DFT results

r²SCAN+U gives Na2CoU2(C2O4)6·4H2O in P-1, No. 2 a volume of 11.0 Å³/atom.